Computed values

DFT (r2SCAN) run on ScPtCo₂ in P4/mmm, #123 finished: formation energy = -0.49 eV/atom
PET-OMat-S (machine-learned potential) run on Co₃AuSn₆ in R3̄m, #166 finished: elastic constant C44 = 40.36 GPa, Poisson's ratio (Hill average) = 0.331, longitudinal speed of sound in a polycrystal = 3.925 km/s, transverse speed of sound in a polycrystal = 1.973 km/s, elastic Debye temperature = 243.1 K
DFT (PBEsol) run on In₂Ga₃P₄Sb in R3m, #160, -1.6% biaxial strain in the (0001) plane (remark: without LO-TO splitting) finished: highest zone-center phonon = 367 cm-1
r2SCAN with HSE06 band edges run on α-FeSi2 on ZnTe(001) (remark: this method failed a lab check: a barrier's change between two contacts on one III–V crystal; this method failed a lab check: a barrier's change between two nitrides or other such compounds on Si or Ge) finished: electron barrier = 1.19 eV, hole barrier = 0.768 eV